First-principles data

| compound | symmetry | method | result |
|---|---|---|---|
| CaGaAlSe4 | No. 125 | r²SCAN+rVV10 | cell volume per atom 24.7 A^3/atom |
| SrB4O7 | No. 62 | G0W0 with the Bethe-Salpeter equation (from r²SCAN) | lowest direct exciton energy (G0W0+BSE) 9.59 eV; calculated exciton binding energy included in the optical gap 1.01 eV |
| C10H13NO | P1 | r²SCAN+rVV10 | electron occupation of the 2p subshell per nitrogen atom 4.1; normalized first moment of the occupied N 2p projected density of states about the VBM -5.16 eV |
| Tm2Pd2Pb | No. 127 | r²SCAN | principal EFG component Vzz at the Pd site 10.9 ×10²¹ V/m²; asymmetry parameter of the electric field gradient at Pd 0.41; magnitude of e²qQ/h at the Pd site 173 MHz; max. NQR freq. (Pd) 50.4 MHz; principal EFG component Vzz at the Pb site 19.9 ×10²¹ V/m²; asymmetry parameter of the electric field gradient at Pb 0.00 |